First-principles data

crystal	symmetry	system	method	remark	S (900 K, doping 1e+18 cm⁻³) [uV/K]	S (900 K, doping 1e+19 cm⁻³) [uV/K]	S (900 K, doping 1e+20 cm⁻³) [uV/K]	S (900 K, doping 1e+21 cm⁻³) [uV/K]
K2PtBr4	P4/mmm	hole transport	HSE06 + spin-orbit coupling	-	773	575	377	182
K2Pt(CN)6	P-31m	hole transport	HSE06 + spin-orbit coupling	The holes are so heavy that they may hop rather than move in bands, which the calculation assumes	778	580	381	177
KNaS	Pnma	hole transport	HSE06 + spin-orbit coupling	-	826	627	430	238
CaAlSiO4F	C2/c	hole transport	r2SCAN + spin-orbit coupling	-	838	640	442	249
AgRhF4	P21/c	holes	r2SCAN + spin-orbit coupling	The undoped crystal's own electrons and holes change the coefficient by 10 μV/K or more up to 10¹⁸ per cm³ at 600 K and up to 10¹⁹ at 900 K, and the second set's often at heavier doping and lower temperature too. Those values hang on the gap, and on giving electrons and holes the same relaxation time. r2SCAN usually makes a gap too narrow. HSE06 gives these bands a gap of 2.27 eV	116	421	365	175
Be2TeS	I-42d	hole transport	HSE06 + spin-orbit coupling	-	692	495	305	147
La3TaO7	Cmmm	conduction electrons	HSE06 + spin-orbit coupling	-	-712	-514	-316	-133
La2CuAlS5	Cmc21	hole transport	r2SCAN + spin-orbit coupling	-	702	508	314	147
marcasite-type RuAs2	Pnnm	holes	HSE06 + spin-orbit coupling	-	596	525	335	175
cubic SrSi2	-	conduction electrons	HSE06 + spin-orbit coupling	-	84	81	41	-101
PNF2	Cmc21	electrons	r2SCAN + spin-orbit coupling	-	-646	-450	-272	-156
SrMg2WN4	Pmn21	holes	HSE06 + spin-orbit coupling	-	827	629	431	235
Na2B2O4(OH)4·6H2O	P-1	hole transport	HSE06 + spin-orbit coupling	The holes are so heavy that they may hop rather than move in bands, which the calculation assumes	785	587	388	183
Cs2UO2Cl4	C2/m	hole transport	r2SCAN + spin-orbit coupling	The holes are so heavy that they may hop rather than move in bands, which the calculation assumes	830	632	433	233
AgPtF5	C2/c	hole transport	HSE06 + spin-orbit coupling	The holes are so heavy that they may hop rather than move in bands, which the calculation assumes	816	626	428	228
YAgW2O8	C2/m	conduction electrons	HSE06 + spin-orbit coupling	-	-788	-589	-391	-190